tetragonal Rb3NbO8 in I-42m by MACE-MPA-0 (machine-learned potential) -> unit cell volume (Z = 2) 425.3 Å³